Calculated properties

DFT (r2SCAN) run on La2Ni2Ge2C [C2/m] finished: unit cell volume (14 atoms) = 261.4 Å³, volume per atom = 18.67 Å³
optB86b-vdW run on 3R-copper gallium oxide finished: unit cell volume (hexagonal axes) = 133.8 Å³, number of atoms in the cell = 12
PET-OMat-S (machine-learned potential) run on Tl2PdCl3Br [Amm2] finished: unit cell volume (14 atoms) = 471.1 Å³
DFT (r2SCAN) run on Nb4CP3 [P63/mmc] finished: unit cell volume = 237.1 Å³, number of formula units Z = 2
DFT-PBE run on Bi2TiFeO6 [Amm2] (remark: doubtful: it relaxed to a cell whose proportions differ from the given one's by over 8%) finished: unit cell volume (Z = 2) = 313.0 Å³
r2SCAN+rVV10 run on KLiPbSe2 [C2/m] finished: unit cell volume = 576.2 Å³, number of formula units Z = 4
r2SCAN+rVV10 run on lanthanum diantimonide (LaSb2) [Cmce] finished: unit cell volume (24 atoms) = 736.1 Å³
r2SCAN+U+rVV10 run on GeMoO5 [P4/n] finished: unit cell volume = 168.1 Å³, number of formula units Z = 2
DFT (r2SCAN) run on Al3InP2O10 [P1] finished: unit cell volume = 164.2 Å³, number of atoms in the cell = 16, volume per atom = 10.26 Å³
DFT (LDA) run on Al3Ga3N4As2 [P3m1] finished: unit cell volume (12 atoms) = 166.5 Å³
DFT (r2SCAN) run on MgCd3S4 [I-42m] finished: unit cell volume = 394.6 Å³, number of formula units Z = 2
DFT (r2SCAN) run on Cs4Sb2O5 [Cm] finished: unit cell volume (Z = 2) = 601.9 Å³
DFT (r2SCAN) run on Ba2SrTiSn2O9 [P-3m1] finished: unit cell volume (15 atoms) = 200.8 Å³
hybrid DFT (HSE06) run on RbTlIn2I2Cl2 [P2/m] finished: unit cell volume = 332.1 Å³, number of formula units Z = 1
HISS+SOC run on SrCuSi [P63/mmc] finished: unit cell volume (6 atoms) = 137.4 Å³
hybrid DFT (HSE06) run on L12 VPd3 (remark: doubtful) finished: unit cell volume (Z = 1) = 59.81 Å³, volume per atom = 14.95 Å³
DFT (LDA) run on Zr6GaSi [Pm-3] finished: unit cell volume = 154.3 Å³, number of formula units Z = 1
rev-vdW-DF2 run on InBN2 [P-62m] finished: unit cell volume (12 atoms) = 150.5 Å³
SCAN run on BiVO2(SeO3)2 [P21/c] finished: unit cell volume (96 atoms) = 1321 Å³, volume per atom = 13.76 Å³
DFT-PBEsol run on ZnIn2Te2Se2 [Fmm2] finished: unit cell volume (28 atoms) = 836.7 Å³
DFT (r2SCAN) run on Cu2PdF8 [P21/c] finished: unit cell volume (Z = 2) = 275.0 Å³, volume per atom = 12.50 Å³
DFT (r2SCAN) run on Co2Ga3 [P-3m1] finished: unit cell volume = 67.40 Å³, number of atoms in the cell = 5, volume per atom = 13.48 Å³
MACE-MPA-0 (machine-learned potential) run on Ag2TaNbO6 [R3] finished: unit cell volume (hexagonal axes) = 380.4 Å³, number of formula units Z = 3, volume per atom = 12.68 Å³
r2SCAN+rVV10 run on tricobalt tetraselenide (Co3Se4) [P-3m1] finished: unit cell volume = 114.5 Å³, number of atoms in the cell = 7, volume per atom = 16.35 Å³
DFT-PBE run on PZT 50/50 (Pb2ZrTiO6) [I4mm] finished: unit cell volume (20 atoms) = 281.5 Å³
r2SCAN+D4 run on Ra2PO2N2H [Pnma] finished: unit cell volume (32 atoms) = 493.1 Å³, volume per atom = 15.41 Å³
MACE-MPA-0 (machine-learned potential) run on Nb2Cr2CN [P4mm] finished: unit cell volume = 69.22 Å³, number of atoms in the cell = 6, volume per atom = 11.54 Å³
DFT (r2SCAN) run on Ce3Te4 [I-43d] finished: unit cell volume = 908.3 Å³, number of atoms in the cell = 28
HSEsol run on half-Heusler NaCdAs finished: unit cell volume = 273.0 Å³, number of atoms in the cell = 12, volume per atom = 22.75 Å³
DFT (r2SCAN) run on Hf2MnRh [P4/mmm] finished: unit cell volume (Z = 1) = 64.78 Å³, volume per atom = 16.19 Å³
DFT-PBEsol run on AuIn2Sn2Sb [R-3m] finished: unit cell volume (hexagonal axes) = 449.6 Å³, number of formula units Z = 3, volume per atom = 24.98 Å³
DFT (r2SCAN) run on Hf2Zr3N4 [P-3m1] finished: unit cell volume (9 atoms) = 118.7 Å³